DFT results

| Formula | Space group | Case | Method | Remark | Result |
|---|---|---|---|---|---|
| Ag2Al | Cmmm, no. 65 | - | DFT (LDA) | - | electronic density of states near the Fermi level (within about 0.2 eV) 0.248 states/eV per atom |
| tetragonal tungsten bronze K2YNb5O15 | - | - | DFT-HSE06 | - | computed bandgap energy 3.30 eV |
| Ba2SrCaAu | P4/mmm | - | DFT-r2SCAN | - | DOS(E_F) (with SOC) 0.75 per eV per atom |
| Mg4Al3 | C2/m | - | DFT-r2SCAN | - | Re(ε) at 633 nm -39; imaginary permittivity ε″ at 633 nm 25 |
| V3MoO6 | R3, no. 146 | - | r2SCAN+U+rVV10, with HSE06's ε∞ | - | max. Gamma-point phonon frequency (incl. LO/TO splitting) 698 1/cm |
| Rb2InNpCl6 | P2_1/c, no. 14 | - | r2SCAN+U | - | absolute value of the spin moment μ_S at the Np site (SOC included) 3.57 μ_B; total spin magnetic moment with spin-orbit coupling 3.88 μB per formula unit |
| MnFe4Pd2Ni | P4/mmm, no. 123 | +1.2% [100] uniaxial strain | TPSS | - | electronic density of states near the Fermi level (within about 0.2 eV) 0.710 states/eV per atom; spin polarization P close to the Fermi level -49.25 %; largest atomic spin magnetic moment 3.257 μ_B |
| Cs2Pt3Se4 | Fmmm, no. 69 | electron carriers | HSE06+SOC | - | Seebeck coefficient at 600 K and a carrier concentration of 1e+18 cm⁻³ -708 uV/K; Seebeck coefficient at 600 K and a carrier concentration of 1e+19 cm⁻³ -510 uV/K; Seebeck coefficient at 600 K and a carrier concentration of 1e+20 cm⁻³ -314 uV/K; Seebeck coefficient at 600 K and a carrier concentration of 1e+21 cm⁻³ -124 uV/K |
| YMnRu | Imma, no. 74 | - | DFT-r2SCAN | - | ε_2^inter(0.5 eV) 75; ε_2^inter(0.75 eV) 51; ε_2^inter(1 eV) 39; ε_2^inter(1.25 eV) 33; ε_2^inter(1.5 eV) 30; ε_2^inter(2 eV) 21 |
| IrBiTe(0 0 1) slab | P2_13, no. 198 | 16.3 Å slab | DFT-r2SCAN | - | computed bandgap energy 0.28 eV |
| Ni4PdCu3 | P2/c | - | DFT-r2SCAN | - | Ni–Cu nearest-neighbor distance 2.44 Å; first-neighbor distance r(Ni–Ni) 2.45 Å; first-neighbor distance r(Cu–Cu) 2.49 Å; Ni–Pd nearest-neighbor distance 2.52 Å |
| ferroelectric orthorhombic hafnium oxide | - | Sc_Hf | DFT-HSE06 | the host may rearrange around Sc_Hf(+1) | total spin moment for q = +1 2 μ_B |
| SrAu2Si2(0 0 1) slab | I4/mmm, no. 139 | terminated by half a layer of Sr, with Si beneath | DFT-r2SCAN | - | direction-averaged surface stress (tensile positive) 0.3 N/m |
| Cu2MgSiS4 | I-42m, no. 121 | - | DFT-r2SCAN | - | highest phonon frequency ω_max 545 1/cm; highest LO phonon frequency at Γ 543 1/cm; average phonon frequency 246 1/cm; Θ_D from the first moment of the phonon DOS 472 K; widest phononic band gap 89 1/cm; zero-point energy 45.8 meV atom⁻¹ |
| TiTe2 (titanium ditelluride) | P6_3mc, no. 186 | +4.5% equibiaxial strain in (0001) | r2SCAN+D3(BJ) | - | electronic density of states near the Fermi level (within about 0.2 eV) 0.495 states/eV per atom; E_strained − E_unstrained 26.76 meV atom⁻¹; average in-plane stress (σ_xx + σ_yy)/2 (tensile > 0) 3.478 GPa |
| BaLa6O4(PO4)4(-2 1 1) slab | P-1, no. 2 | against: InP | HSE06, as a correction to r2SCAN | - | surface ionization energy I from DFT-HSE06 7.43 eV; E_vac − E_C (HSE06) 0.77 eV |
| BaRuSn3 | I4mm | - | DFT-r2SCAN | - | occupation n_5p per Sn atom 2.7; mean energy of the filled tin 5p states measured from the Fermi level -2.43 eV |
| Rb3TiF7 | P4/mbm | - | DFT-r2SCAN | - | occupation n_4p per Rb atom 6.0; rubidium 4p band centre (filled states only, valence band top at zero) -7.98 eV; occupation n_3d per Ti atom 1.8; titanium 3d band centre (filled states only, valence band top at zero) -4.24 eV; occupation n_2p per F atom 5.6; fluorine 2p band centre (filled states only, valence band top at zero) -2.77 eV |
| TlRuO4Cl | C2/m, no. 12 | - | r2SCAN+rVV10 | - | conduction-band effective mass at 27° from [101] 3.4 m_e; conduction-band effective mass at 2° from [10−1] 4.2 m_e; m_e*[010] 6.2 m_e |
| ZnMo2O7 | P2_1, no. 4 | electron carriers | r2SCAN+SOC | The electrons are so heavy that they may hop rather than move in bands, which the calculation assumes | Seebeck coefficient at 300 K and a carrier concentration of 1e+18 cm⁻³ -750 uV/K; Seebeck coefficient at 300 K and a carrier concentration of 1e+19 cm⁻³ -551 uV/K; Seebeck coefficient at 300 K and a carrier concentration of 1e+20 cm⁻³ -354 uV/K; Seebeck coefficient at 300 K and a carrier concentration of 1e+21 cm⁻³ -164 uV/K |
| La2PdPt4Sb3 | P-4m2, no. 115 | - | DFT-r2SCAN | - | ε_2^inter(0.5 eV) 54; ε_2^inter(0.75 eV) 31; ε_2^inter(1 eV) 21; ε_2^inter(1.25 eV) 18; ε_2^inter(1.5 eV) 19; ε_2^inter(2 eV) 17 |
| La2Zn5Al3 | P-4m2, no. 115 | P = 4.5 GPa | DFT-PBEsol | doubtful | electronic density of states near the Fermi level (within about 0.2 eV) 0.384 states/eV per atom |
| Sc2Pt2Ga3Al | Cm, no. 8 | - | DFT-r2SCAN | - | principal EFG component V_zz at the Al site 1.57 ×10²¹ V/m²; EFG asymmetry parameter η at the Al site 0.17; size of the Al NMR quadrupolar coupling C_Q 5.58 MHz; frequency of the uppermost Al NQR line 1.66 MHz |
| DyNi4P2 | P42/mnm | - | DFT-r2SCAN | - | lightness (L*) 75; CIELAB a* 2; colour coordinate b* 8; CIE 1976 a,b chroma 9 |